Computed values

With DFT-r2SCAN, we obtain for Sr2Ir4Ga3Ge (P-4m2, #115) an E_hull of 65 meV per atom, an E_coh per atom of 5.07 eV atom⁻¹, a Fermi-level density of states of 0.45 per eV per atom, a band-structure Sommerfeld coefficient γ_band of 10.6 mJ/(mol K²), a mass density of 10.69 g cm⁻³ and a formation energy E_f calculated with spin–orbit coupling (SOC) of -0.598 eV atom⁻¹.
Calculations on Ca2YPd3 (Cmmm, #65) with DFT-r2SCAN yield an E_hull of 0.0 meV per atom, an E_coh per atom of 4.19 eV atom⁻¹, a Fermi-level density of states of 0.43 per eV per atom, a band-structure Sommerfeld coefficient γ_band of 6.12 mJ/(mol K²) and a mass density of 6.26 g cm⁻³.
Calculations on Ni2SnSb (Pmmn, #59) with PBEsol+DMFT yield a Sommerfeld coefficient of 6.416 mJ/(mol K²).
With DFT-r2SCAN, we obtain for Ca2NiZn (P21/m) an E_hull of 17 meV per atom, an E_coh per atom of 2.75 eV atom⁻¹, a Fermi-level density of states of 0.57 per eV per atom, a band-structure Sommerfeld coefficient γ_band of 5.36 mJ/(mol K²) and a mass density of 3.56 g cm⁻³.